Simulation summary

compound, space group, case, theory, remark, result
Sn4Pd3Ca2, Cmce, -, r²SCAN, -, energy above hull 45 meV/atom; cohesive energy 3.94 eV/atom; states at Fermi level 0.40 per eV per atom; unenhanced Sommerfeld coefficient 8.55 mJ/(mol K²); density 7.37 g/cm³; formation energy with spin-orbit coupling -0.655 eV/atom
Zr2CuAu, P4mm, -, r²SCAN, -, energy above hull 26 meV/atom; cohesive energy 5.04 eV/atom; states at Fermi level 0.54 per eV per atom; unenhanced Sommerfeld coefficient 5.12 mJ/(mol K²); density 9.85 g/cm³; formation energy with spin-orbit coupling -0.377 eV/atom
Al5Ta4, I4/mmm, -, r²SCAN, -, energy above hull 56 meV/atom; cohesive energy 5.81 eV/atom; states at Fermi level 0.34 per eV per atom; unenhanced Sommerfeld coefficient 7.20 mJ/(mol K²); density 9.71 g/cm³; formation energy with spin-orbit coupling -0.286 eV/atom
rhodium tetrafluoride (RhF4), Fdd2, -, r²SCAN, -, isochoric heat capacity (50 K) 18.5 J/(mol K); isochoric heat capacity (100 K) 47.0 J/(mol K); isochoric heat capacity (200 K) 82.0 J/(mol K); isochoric heat capacity (298 K) 99.5 J/(mol K); isochoric heat capacity (600 K) 117.0 J/(mol K); isochoric heat capacity (1000 K) 122.0 J/(mol K)
IrNi2Sc5, I4/mcm, -, r²SCAN, -, energy above hull 17 meV/atom; cohesive energy 5.14 eV/atom; states at Fermi level 0.93 per eV per atom; unenhanced Sommerfeld coefficient 17.60 mJ/(mol K²); density 6.00 g/cm³; formation energy with spin-orbit coupling -0.567 eV/atom
PdAs3, Im-3, -, r²SCAN, -, energy above hull 49 meV/atom; cohesive energy 3.39 eV/atom; states at Fermi level 0.55 per eV per atom; unenhanced Sommerfeld coefficient 5.20 mJ/(mol K²); density 6.69 g/cm³
SnPdY2, Amm2, -, r²SCAN, -, energy above hull 60 meV/atom; cohesive energy 4.76 eV/atom; states at Fermi level 0.48 per eV per atom; unenhanced Sommerfeld coefficient 4.56 mJ/(mol K²); density 6.65 g/cm³; formation energy with spin-orbit coupling -0.861 eV/atom
PdNbTi2, Fm-3m, -, "r2SCAN, harmonic", -, ratio of the lowest phonon gap's upper edge to its lower (1 if there is no gap) by r2SCAN 1; zero-point energy by r2SCAN 31.4 meV per atom; vibrational entropy at 298 K by r2SCAN 127.6 J/(mol K)
Ag2TlRbCl5, P4/mmm, -, r2SCAN+rVV10, -, energy above hull 45 meV/atom; cohesive energy 2.94 eV/atom; states at Fermi level 0.21 per eV per atom; unenhanced Sommerfeld coefficient 4.41 mJ/(mol K²); density 4.64 g/cm³; formation energy with spin-orbit coupling -1.129 eV/atom
Cd3Li2O4, R-3m, -, "r2SCAN, harmonic", -, ratio of the lowest phonon gap's upper edge to its lower (1 if there is no gap) by r2SCAN 1.01; zero-point energy by r2SCAN 54.2 meV per atom; vibrational entropy at 298 K by r2SCAN 205.2 J/(mol K)
CuNi4SrSi3, Cmcm, "double counting: fixed, bands: pbesol, kelvin: 600", PBEsol+DMFT at 600 K with a fixed double counting, -, "magnetic ions' share of the states at the poorer edge of the gap by DMFT, taken as 0 if there is no gap or a wide band sets it 0.00 %; electronic heat capacity coefficient by DMFT 10.8 mJ/(mol K²)"
Sn2Y, Cmcm, -, r²SCAN, -, isochoric heat capacity (50 K) 35.7 J/(mol K); isochoric heat capacity (100 K) 60.0 J/(mol K); isochoric heat capacity (200 K) 70.5 J/(mol K); isochoric heat capacity (298 K) 72.9 J/(mol K); isochoric heat capacity (600 K) 74.4 J/(mol K); isochoric heat capacity (1000 K) 74.7 J/(mol K)
CaPtSi2, Cmcm, -, r²SCAN, -, energy above hull 10 meV/atom; cohesive energy 5.13 eV/atom; states at Fermi level 0.37 per eV per atom; unenhanced Sommerfeld coefficient 3.44 mJ/(mol K²); density 6.50 g/cm³; formation energy with spin-orbit coupling -0.855 eV/atom
Al2USi, P4/mmm, -, r²SCAN, -, energy above hull 0.0 meV/atom; cohesive energy 4.64 eV/atom; states at Fermi level 0.53 per eV per atom; unenhanced Sommerfeld coefficient 5.00 mJ/(mol K²); density 7.27 g/cm³; formation energy with spin-orbit coupling -0.331 eV/atom
Al5Ag4, P-1, -, r²SCAN, -, energy above hull 38 meV/atom; cohesive energy 3.27 eV/atom; states at Fermi level 0.30 per eV per atom; unenhanced Sommerfeld coefficient 6.30 mJ/(mol K²); density 6.38 g/cm³
solid Pd3Bi, -, -, r²SCAN, -, volume change on forming from the elements -15.3 %; heat of formation -96.4 kJ/mol; energy above competing phases -6.4 kJ/mol; Young's modulus 84.2 GPa; bulk modulus 138 GPa; shear modulus 30 GPa
ULi2Br6, C2/m, -, r2SCAN+U, -, isochoric heat capacity (50 K) 114.3 J/(mol K); isochoric heat capacity (100 K) 173.7 J/(mol K); isochoric heat capacity (200 K) 207.9 J/(mol K); isochoric heat capacity (298 K) 216.9 J/(mol K); isochoric heat capacity (600 K) 222.3 J/(mol K); isochoric heat capacity (1000 K) 224.1 J/(mol K)
IrFe2Ta, P4/mmm, -, r²SCAN, -, energy above hull 101 meV/atom; cohesive energy 6.33 eV/atom; states at Fermi level 0.59 per eV per atom; unenhanced Sommerfeld coefficient 5.60 mJ/(mol K²); density 14.76 g/cm³; formation energy with spin-orbit coupling -0.231 eV/atom
PtRhFeV, Pmmm, -, PBEsol+DMFT, -, electronic heat capacity coefficient γ 21.384 mJ/(mol K²)
cubic perovskite NbSrO3, -, at 5 GPa, PBEsol+DMFT, -, electronic heat capacity coefficient γ 3.920 mJ/(mol K²)
HfFeBC, P4/nmm, +3% biaxial strain in the (001) plane, PBEsol+DMFT, not the ground state, electronic heat capacity coefficient γ 14.408 mJ/(mol K²)
Cu7Ge, Fm-3m, -, r²SCAN, -, energy above hull 11 meV/atom; cohesive energy 3.88 eV/atom; states at Fermi level 0.23 per eV per atom; unenhanced Sommerfeld coefficient 4.40 mJ/(mol K²); density 9.05 g/cm³
amorphous (ZnO)0.729(ZrO2)0.229(In2O3)0.042, -, -, r2SCAN+rVV10, a learned potential made the glass, vibrational entropy at 300 K 2.74 k_B per atom; zero-point energy 59.5 meV/atom
Fe4Sr2Ba2O11, Cmmm, -, r2SCAN+U, -, energy above hull 12 meV/atom; states at Fermi level 0.09 per eV per atom; unenhanced Sommerfeld coefficient 4.2 mJ/(mol K²); density 5.82 g/cm³